Calculated properties

## monoclinic Sr2Sn4Sb3As (Cm, no. 8)
HSE06 results
volume of the unit cell (20 atoms): 629.1 Å³

## orthorhombic LiCo2O4 (Imma, no. 74)
r2SCAN+U results
volume of the unit cell: 253.4 Å³
number of atoms in the cell: 28

## B19 TiPd (Pmma)
HSE06 results
volume of the unit cell: 62.12 Å³
number of formula units Z: 2
volume per atom: 15.53 Å³

## TiPtS2Te2 (P2/m)
rev-vdW-DF2 results
volume of the unit cell (Z = 1): 137.7 Å³
volume per atom: 22.95 Å³

## rhombohedral BaPa2O6 (R-3m, no. 166)
r2SCAN results
volume of the unit cell (hexagonal axes, 27 atoms): 403.9 Å³

## CdO (Fm-3m)
rev-vdW-DF2 results
volume of the unit cell: 106.7 Å³
number of atoms in the cell: 8

## Ba2I3Br (P-3m1)
HSE06 results
volume of the unit cell (6 atoms): 244.5 Å³

## tetragonal YPtInAl4 (P4/mmm, no. 123)
r2SCAN+SOC results
volume of the unit cell (Z = 1): 133.6 Å³

## Ti2CuAl3 (Cm)
r2SCAN results
volume of the unit cell (12 atoms): 181.1 Å³

## rhombohedral KLiTlP (R3m, no. 160)
PBEsol+D3(BJ) results
volume of the unit cell (hexagonal axes, 12 atoms): 295.8 Å³

## monoclinic Mn2GeO6 (P21/c, no. 14)
r2SCAN results
volume of the unit cell (18 atoms): 166.1 Å³

## tetragonal Ti8GaC4 (I4/m, no. 87)
PBEsol results
volume of the unit cell (Z = 2): 338.9 Å³

## TiRu (R-3m)
PET-OMat-S (machine-learned potential) results
volume of the unit cell (hexagonal axes, Z = 3): 87.72 Å³
volume per atom: 14.62 Å³

## orthorhombic Sr2CuF6 (Cmce, no. 64)
SevenNet-0 (machine-learned potential) results
volume of the unit cell: 559.6 Å³
number of formula units Z: 4

## cubic Cu2AuSn (F-43m, no. 216)
PET-MAD-S 1.6 (machine-learned potential) results
volume of the unit cell (Z = 4): 254.4 Å³
volume per atom: 15.90 Å³

## Zr3W3Ge2Si (P-62m)
rMS-RPBEl results
volume of the unit cell: 153.5 Å³
number of formula units Z: 1
volume per atom: 17.05 Å³

## orthorhombic AgZn4 (Immm, no. 71)
PET-OMat-S (machine-learned potential) results
volume of the unit cell: 155.9 Å³
number of formula units Z: 2

## cubic Ca3SnTe4 (Pm-3m, no. 221)
PET-MAD-S 1.6 (machine-learned potential) results
volume of the unit cell (Z = 1): 259.0 Å³

## orthorhombic Al4Sb2O9 (Pbam, no. 55)
r2SCAN results
volume of the unit cell (Z = 2): 351.6 Å³

## orthorhombic Sr23HgZr4O32 (Amm2, no. 38)
r2SCAN results
volume of the unit cell (120 atoms): 2094 Å³

## cubic calcium titanate (Pm-3m, no. 221)
vdW-DF2 results
volume of the unit cell: 60.60 Å³
number of formula units Z: 1

## tetragonal ordered Hf5Zn0.5Cd0.5 (I4/mmm, no. 139)
PBEsol results
volume of the unit cell: 498.9 Å³
number of atoms in the cell: 24

## monoclinic titanyl sulfate (C2/c, no. 15)
r2SCAN+rVV10 results
volume of the unit cell (56 atoms): 659.1 Å³

## trigonal ordered Cd0.5Zn0.5Se (P3m1, no. 156)
PBE results
volume of the unit cell: 105.9 Å³
number of atoms in the cell: 4

## PbCl2-type stannous chloride
optB86b-vdW results
volume of the unit cell: 310.4 Å³
number of atoms in the cell: 12

## trigonal Ti4Si2CN (P-3m1, no. 164)
optB88-vdW results
volume of the unit cell (8 atoms): 101.7 Å³

## NaCu3Hf2O6 (C2/m)
r2SCAN results
volume of the unit cell (24 atoms): 324.7 Å³
volume per atom: 13.53 Å³

## monoclinic NiCuSe2S2 (P2/m, no. 10)
PET-OMat-S (machine-learned potential) results
volume of the unit cell: 105.4 Å³
number of atoms in the cell: 6

## trigonal SiSn (P-3m1, no. 164)
RPBE results
volume of the unit cell: 342.4 Å³
number of formula units Z: 6
volume per atom: 28.53 Å³

## trigonal BaGeTeO6 (P312, no. 149)
r2SCAN+U results
volume of the unit cell (Z = 1): 132.2 Å³
volume per atom: 14.69 Å³

## orthorhombic W2Cu (Fmmm, no. 69)
r2SCAN-L results
volume of the unit cell: 178.0 Å³
number of atoms in the cell: 12

## rock-salt calcium oxide
BLYP+D3 results
volume of the unit cell (Z = 4): 110.7 Å³